Computed values

Li4GeO4 in P-1, triclinic / rigid-ion Morse (force field) / cell volume V (18 atoms) 184.8 Å³ / volume per atom 10.27 Å³
LiGaTe2 in Pna2_1, orthorhombic / DFT-r2SCAN / unit-cell volume (Z = 4) 482.6 Å³ / volume per atom 30.16 Å³